First-principles data

formula  space group  method  remark  result
silver zinc indium telluride AgZn2InTe4  I-42m  HSE06 + spin-orbit coupling  -  undoped carriers of each sign (900 K) 5.1e+15 per cm³
Sn3As2S6  P-3  r2SCAN + spin-orbit coupling  The undoped crystal's own electrons and holes change the coefficient by 10 μV/K or more up to 10¹⁸ per cm³ at 600 K and up to 10¹⁹ at 900 K, and the second set's often at heavier doping and lower temperature too. Those values hang on the gap, and on giving electrons and holes the same relaxation time. r2SCAN usually makes a gap too narrow. HSE06 gives these bands a gap of 0.76 eV  undoped carriers of each sign (300 K) 1.9e+15 per cm³; undoped carriers of each sign (600 K) 6.3e+17 per cm³; undoped carriers of each sign (900 K) 5.5e+18 per cm³